crystal & symmetry & case & theory & surface energy [J/m²] \\
\hline
(201) lithium cobalt dioxide surface & Pnma & spin-restricted & DFT (r2SCAN) & 1.92 \\